Al₃Ga₄As₆Sb [#8], neutral arsenic on the aluminum site (site 1 of 3), 56-atom host supercell; r2SCAN meta-GGA; computed electronic gap between occupied and empty levels: 0.016 eV
In2TaO5 [Immm]; r2SCAN meta-GGA; theoretical density: 6.82 g/cm³; E_hull (compound itself excluded from the hull): 237 meV per atom; cohesive energy Ec: 5.49 eV atom⁻¹; Fermi-level density of states: 0.27 per eV per atom
NbAsF₁₀ [#2]; r2SCAN+rVV10; C45: -0.2 GPa; C46: -0.6 GPa; C56: -2.4 GPa
rock-salt CdO, for T = 300 K; r2SCAN meta-GGA; lattice thermal conductivity κL: 12 W/(m·K); isotope-pure lattice thermal conductivity (LTC): 12 W/(m·K); κ_lat (grain size 100 nm): 6.2 W/(m·K); thermal diffusivity of the lattice: 4.2 mm²/s; volumetric heat capacity at constant volume: 2.83 MJ/(m³ K); heat-capacity-weighted anharmonic linewidth (% of frequency): 5.6
Ag₂ScY₃ (101) surface [#123], 13.6 Å thin film; HSE06 hybrid DFT (remark: doubtful: it includes the strain energy of another functional's geometry); specific surface energy: 1.11 J/m²
Al₉RhMo₂ [#149]; r2SCAN+SOC; density of states within about 0.4 eV of the Fermi energy: 0.326 states/eV per atom
Cu₃RhCa₄ [#25]; r2SCAN meta-GGA; reflectance at a wavelength of 450 nm: 49 %; reflectance at a wavelength of 550 nm: 58 %; reflectance at a wavelength of 633 nm: 57 %; reflectance at a wavelength of 650 nm: 57 %
TcCr₂AsO₆ [#1]; r2SCAN+U; density-of-states mass of conduction electrons: 2.0 m_0; conduction-band effective DOS at room temperature: 7.3e+19 cm^-3; separation between the lowest conduction band and the next one of the same spin: 0.43 eV; separation between the spin-up and spin-down conduction band minima: 1.14 eV; hole effective mass: 5.6 m_0; mdh*: 6.0 m_0
Hg2BrCl [I4mm]; r2SCAN+rVV10 shifted to the HSE06 gap; absorption threshold for vertical transitions at α = 1 μm⁻¹: 3.74 eV; computed absorption edge offset above Eg: 0.75 eV; absorption threshold for vertical transitions at α = 10 μm⁻¹: 3.75 eV; coefficient of direct absorption for 589 nm light: 0.00 per μm; ideal solar cell efficiency η (thickness L = 0.5 μm, direct absorption): 0.3 %
Ag6GeO4(SO4) [I41/amd]; HSE06 + spin-orbit coupling; Seebeck coefficient at zero doping and T = 600 K: -311 μV/K; Seebeck coefficient at zero doping and T = 900 K: -268 μV/K
BaPAs [#11]; r2SCAN meta-GGA (remark: doubtful: it relaxed to a cell whose proportions differ from the given one's by over 8%); volume: 27.8 Å3/atom
Tl₂Rb₃O₄ [#15]; r2SCAN meta-GGA; Fermi-level density of states g(EF) in the presence of SOC: 0.19 per eV per atom